First-principles data

With OFR2, we obtain for BaCaCu4Si4N2 (Cmmm) a unit cell volume of 372.0 Å³, a number of formula units Z of 2 and a volume per atom of 15.50 Å³.
Calculations on Cu4Se3 (R-3m) with optB86b-vdW yield a unit cell volume (hexagonal axes) of 393.1 Å³ and a number of atoms in the cell of 21.
Calculations on Zr3TiCu2 (P4mm) with r2SCAN meta-GGA yield a unit cell volume of 109.5 Å³ and a number of atoms in the cell of 6.
With r2SCAN meta-GGA, we obtain for LuSF (Pnma) a unit cell volume (Z = 4) of 191.3 Å³ and a volume per atom of 15.94 Å³.
With r2SCAN meta-GGA, we obtain for Mg3Nb4O12F2 (C2/c) a unit cell volume of 958.4 Å³ and a number of atoms in the cell of 84.
With r2SCAN meta-GGA, we obtain for Zr2Co2Ag (Immm) a unit cell volume (Z = 2) of 165.5 Å³.
With r²SCAN+rVV10, we obtain for Cs3As5O9 (P31m) a unit cell volume (Z = 1) of 369.4 Å³ and a volume per atom of 21.73 Å³.
With r²SCAN+SOC, we obtain for TaNb4 (I4/m) a unit cell volume of 180.0 Å³, a number of formula units Z of 2 and a volume per atom of 18.00 Å³.
With r²SCAN+rVV10, we obtain for SnGe2Te4 (C2/m) a unit cell volume of 415.2 Å³, a number of atoms in the cell of 14 and a volume per atom of 29.66 Å³.
With SCAN, we obtain for Na2SrSiO4 (I-42m) a unit cell volume (16 atoms) of 207.2 Å³.
With PET-OMat-S+D3(BJ) (machine-learned potential), we obtain for 3R-CuInO2 a unit cell volume (hexagonal axes, 12 atoms) of 166.9 Å³ and a volume per atom of 13.91 Å³.
With r2SCAN meta-GGA, we obtain for TiTaNb2W4 (C2/m) a unit cell volume (16 atoms) of 265.9 Å³.
Calculations on Ni3AgSn2Sb (Cm) with DFT (PBEsol) yield a unit cell volume of 236.4 Å³ and a number of atoms in the cell of 14.
With r2SCAN meta-GGA, we obtain for Mg2CoIn8 (P4/mmm) a unit cell volume (11 atoms) of 249.9 Å³.
With DFT (PBE), we obtain for TaNb3N4 (R-3m) a unit cell volume (hexagonal axes) of 259.1 Å³ and a number of formula units Z of 3.
Calculations on TaSiICl7 (Pm) with r²SCAN+rVV10 yield a unit cell volume (Z = 2) of 566.2 Å³.